amorphous Fe77Si12Zr11 by r²SCAN (remark: a learned potential made the glass) → density d 7.13 g/cm^3
Mn2PtGe [No. 123] by r²SCAN → ρ_calc 10.61 g/cm^3, ΔE vs. competing phases 29 meV atom⁻¹, energy of cohesion 4.43 eV per atom, density of states at the Fermi level 0.44 per eV per atom
La6CoIn2C [No. 148] by r²SCAN → ρ_calc 6.34 g/cm^3
IrSi4O10 [P4/ncc] by HSE06+D3 → ρ_calc 3.643 g/cm^3, nearest-neighbor distance averaged over all atoms 1.628 angstrom, lattice parameter a 7.397 angstrom, cell length c 15.48 angstrom, average nearest-neighbor distance at the 4-coordinate Ir site 1.879 angstrom
Ca2Nd2FeNb3O14 [No. 13] by r2SCAN+U → ρ_calc 5.42 g/cm^3, ΔE vs. competing phases 28 meV atom⁻¹
BaSrSc2F10 [C2] by HSE06 → ρ_calc 3.283 g/cm^3, nearest-neighbor distance averaged over all atoms 2.077 angstrom, lattice parameter a 9.747 angstrom, cell parameter along the b axis 7.053 angstrom, cell length c 8.185 angstrom, conventional unit-cell parameter β 114.8 deg
a-(Zn0.73Mg0.27)O by r2SCAN+rVV10 (remark: a learned potential made the glass) → volumetric mass density 4.795 g/cm^3, Young's modulus E 95.647 GPa, average cation coordination number 4.103, mean bond length 1.981 angstrom, energy of formation from the elements -1.865 eV per atom
BiBO3 [Cc] by r²SCAN → ρ_calc 6.92 g/cm^3, ΔE vs. competing phases 4 meV atom⁻¹, energy of cohesion 5.38 eV per atom
Nb3C3Sb [No. 99] by r²SCAN → ρ_calc 7.72 g/cm^3, ΔE vs. competing phases 700 meV atom⁻¹, energy of cohesion 6.23 eV per atom, density of states at the Fermi level 0.58 per eV per atom
Y3IrO7 [No. 63] by r²SCAN → ρ_calc 6.768 g/cm^3, nearest-neighbor distance averaged over all atoms 2.079 angstrom, lattice parameter a 10.46 angstrom, cell parameter along the b axis 7.298 angstrom, cell length c 7.339 angstrom, average distance d_avg from Y to the 4 nearest atoms 2.277 angstrom
ErH2(BH4) [P-3] by r2SCAN+rVV10 → ρ_calc 4.64 g/cm^3, ΔE vs. competing phases 54 meV atom⁻¹
a-Si-Al-B-O (cation ratio Si:Al:B = 57:38:5) by r2SCAN+rVV10 (remark: a learned potential made the glass) → volumetric mass density 2.376 g/cm^3, Young's modulus E 74.042 GPa, average cation coordination number 4.009, mean bond length 1.671 angstrom, energy of formation from the elements -2.992 eV per atom
Ac6NpO12 [No. 148] by r²SCAN → ρ_calc 8.58 g/cm^3, ΔE vs. competing phases -67 meV atom⁻¹, energy of cohesion 6.75 eV per atom
Po3As2 [R-3m] by r2SCAN+D3(BJ) → ρ_calc 8.691 g/cm^3, nearest-neighbor distance averaged over all atoms 2.954 angstrom, lattice parameter a 4.190 angstrom, cell length c 29.28 angstrom, average distance d_avg from As to the 6 nearest atoms 2.993 angstrom
BaNbF7 [No. 11] by r2SCAN+rVV10 → ρ_calc 4.74 g/cm^3, ΔE vs. competing phases 18 meV atom⁻¹, energy of cohesion 5.47 eV per atom
G-phase Ti6Co7Al16 by r²SCAN → ρ_calc 4.71 g/cm^3, ΔE vs. competing phases 23 meV atom⁻¹, energy of cohesion 4.58 eV per atom, density of states at the Fermi level 0.62 per eV per atom
Fe3Pt4Cu [No. 123] by r²SCAN → ρ_calc 15.22 g/cm^3, ΔE vs. competing phases 22 meV atom⁻¹, energy of cohesion 5.39 eV per atom, density of states at the Fermi level 0.59 per eV per atom
SrMg2Zn4 [Immm] by r²SCAN → ρ_calc 4.52 g/cm^3, ΔE vs. competing phases 90 meV atom⁻¹, energy of cohesion 1.70 eV per atom, density of states at the Fermi level 0.39 per eV per atom
AgScF6 [No. 225] by r²SCAN → ρ_calc 3.30 g/cm^3, ΔE vs. competing phases 79 meV atom⁻¹, energy of cohesion 4.15 eV per atom
KCl2 [No. 12] by GGA-PBEsol → ρ_calc 1.948 g/cm^3, nearest-neighbor distance averaged over all atoms 2.656 angstrom, lattice parameter a 19.60 angstrom, cell parameter along the b axis 4.332 angstrom, cell length c 4.426 angstrom, conventional unit-cell parameter β 93.43 deg
FeGa2Al6 [No. 139] by r²SCAN → ρ_calc 4.28 g/cm^3, ΔE vs. competing phases 111 meV atom⁻¹, energy of cohesion 3.54 eV per atom, density of states at the Fermi level 0.38 per eV per atom
Ag2CdO4 [No. 88] by r²SCAN → ρ_calc 7.52 g/cm^3, ΔE vs. competing phases -16 meV atom⁻¹, energy of cohesion 3.06 eV per atom
Cd2Be3O5 [I-4m2] by HSE06 → ρ_calc 5.564 g/cm^3, nearest-neighbor distance averaged over all atoms 1.791 angstrom, lattice parameter a 2.938 angstrom, cell length c 22.95 angstrom, average nearest-neighbor distance at the 4-coordinate O site 1.885 angstrom
TlSe-type InGaSe2 [I4/mcm] by r²SCAN → ρ_calc 5.45 g/cm^3, ΔE vs. competing phases 100 meV atom⁻¹, energy of cohesion 3.16 eV per atom, density of states at the Fermi level 0.02 per eV per atom